First-principles data

- Co4Ge5 in P-4c2: r²SCAN conventional cell volume 493.9 Å³, number of formula units Z 4
- lead zirconium oxide (PbZrO3) in I4/mcm: CHGNet 0.3.0 (machine-learned potential) conventional cell volume 291.3 Å³, number of formula units Z 4
- TaZrSrBaO6 in P4/nmm: r²SCAN conventional cell volume 279.4 Å³, number of formula units Z 2
- SnTi2AsTe2 in P-4m2: rVV10 conventional cell volume (Z = 1) 133.0 Å³
- L21-AlTiNi2: r²SCAN conventional cell volume (16 atoms) 199.8 Å³
- europium germanide (EuGe2) in I4/mmm: GGA-PBEsol conventional cell volume 143.8 Å³, number of formula units Z 2
- V3Ru3Ga2 intermetallic in R3m: r²SCAN conventional cell volume (hexagonal axes, Z = 3) 320.7 Å³, volume per atom 13.36 Å³
- titanium niobium antimonide (Ti3Nb2Sb) in P-1: r²SCAN conventional cell volume 430.3 Å³, number of atoms in the cell 24, volume per atom 17.93 Å³
- ordered PbSe0.25Te0.75 in C2/m: GGA-PBEsol conventional cell volume (16 atoms) 510.3 Å³, volume per atom 31.89 Å³
- Ni3Ag7 intermetallic in C2/m: EAM (force field) conventional cell volume (20 atoms) 312.3 Å³, volume per atom 15.61 Å³
- InTiSeBr5 in P2/m: r2SCAN+rVV10 conventional cell volume 468.8 Å³, number of formula units Z 2
- vanadium chromium oxide (VCr2O6) in P42/mnm: GGA-PBEsol conventional cell volume 171.0 Å³, number of atoms in the cell 18
- CuGaSn intermetallic in P4/nmm: optB86b-vdW conventional cell volume (6 atoms) 116.3 Å³
- zirconium cobalt bismuth antimonide (Zr4Co4BiSb3) in P-43m: RPBE conventional cell volume (12 atoms) 236.3 Å³
- barium nickel oxide (BaNiO3) in P63/mmc: r²SCAN conventional cell volume (20 atoms) 249.6 Å³, volume per atom 12.48 Å³
- lithium uranium sulfide (Li2US3) in C2/m: r²SCAN conventional cell volume 482.9 Å³, number of atoms in the cell 24, volume per atom 20.12 Å³